{"formula": "K3Na2GaBr6", "sg": "C2/m", "xc": "r2SCAN+rVV10", "unit cell volume [Å³]": 743.0, "number of atoms in the cell": 24}
{"formula": "C8H5FeNO2", "sg": "P212121", "xc": "r2SCAN+rVV10", "conventional cell volume [Å³]": 751.4, "number of atoms in the cell": 68}
{"formula": "RbIBr2 (rubidium dibromoiodide)", "sg": "R-3m", "xc": "WC", "conventional cell volume (hexagonal axes, Z = 3) [Å³]": 435.6}
{"formula": "MoAl3Cu2", "sg": "Imm2", "xc": "EAM (force field)", "remark": "doubtful: it relaxed to a cell whose proportions differ from the given one's by over 8%", "conventional cell volume (Z = 2) [Å³]": 188.0}
{"formula": "Zr6MnPb2", "sg": "P-62m", "xc": "PET-OMat-S (machine-learned potential)", "unit-cell volume (9 atoms) [Å³]": 199.7, "volume per atom [Å³]": 22.19}
{"formula": "KCl2", "sg": "I4/mmm", "xc": "DFT-r2SCAN", "volume of the conventional unit cell [Å³]": 389.1, "number of atoms in the cell": 12, "volume per atom [Å³]": 32.43}
{"formula": "Rb2CaSe2O8", "sg": "R-3m", "xc": "SevenNet-l3i5 (machine-learned potential)", "unit cell volume (hexagonal axes, Z = 3) [Å³]": 643.5, "volume per atom [Å³]": 16.50}
{"formula": "CaCdSi", "sg": "P63/mmc", "xc": "DFT-HSE06", "cell volume [Å³]": 142.4, "number of atoms in the cell": 6}
{"formula": "HfZrSi4C6", "sg": "Cm", "xc": "DFT-HSE06", "volume of the unit cell [Å³]": 288.8, "number of formula units Z": 2}
{"formula": "CaSiGe", "sg": "R3m", "xc": "PET-OMat-S (machine-learned potential)", "unit cell volume (hexagonal axes, 9 atoms) [Å³]": 211.4}
{"formula": "NbPtGa", "sg": "F-43m", "xc": "PET-OMat-S (machine-learned potential)", "cell volume V [Å³]": 224.5, "number of atoms in the cell": 12, "volume per atom [Å³]": 18.71}
{"formula": "MgAgCuIn", "sg": "F-43m", "xc": "DFT-PBEsol", "volume of the unit cell (16 atoms) [Å³]": 271.3}